With r²SCAN, we obtain for monoclinic MgSc3O (Pm, No. 6) a d(log moment)/d(log volume) of 4.26 and a bulk modulus B of 62.2 GPa. Calculations on a hexagonal MnBa3N3(10-11) slab (P63/m, No. 176) (Ba termination above Ba and N) with r²SCAN yield a workfunction of 2.21 eV. With PBEsol, we obtain for rhombohedral CuPtCo3 (R3m, No. 160) a density of electronic states g(E) within roughly 0.2 eV on either side of the Fermi level of 0.934 states/eV per atom, a spin polarization near the Fermi level of -65.72 % and a maximum local spin moment of 1.736 Bohr magnetons. With r²SCAN-L, we obtain for hexagonal InScSe2 (P63/mmc, No. 194) (ε_biax = -2% in the (0001) plane) a strain energy Es of 5.764 meV atom⁻¹ and a ⟨σ∥⟩ (tension positive) of -1.886 GPa. With r²SCAN+rVV10 with HSE06 band edges, we obtain for the point defect As_Si in monoclinic silicon diselenide (P21/c, No. 14) (Wyck. 4e, frac. coords 0.34 0.15 0.72, defect's lowest-energy growth limit) a midgap formation energy of 0.61 eV. With r²SCAN+rVV10, we obtain for Sr6PdPt (Amm2) a computed Eg^SOC of 0.00 eV. Calculations on La on Hf's site next to Sr on Hf's site in HfZrO4 (Pc) (an ordered alloy) with r²SCAN (remark: the host may rearrange around La_Hf–Sr_Hf(-1)) yield a metastable (-1/-2) level relative to the valence band maximum of 0.59 eV. Calculations on orthorhombic cesium dinitramide (Pca21, No. 29) with r²SCAN yield an energy above the convex hull of 248 meV atom⁻¹, a crystal binding energy relative to isolated atoms of 3.76 eV per atom and a ρ of 3.02 g/cm3. In the lab, CsN3O4 (phase not stated) shows a density of 3.05 g/cm³.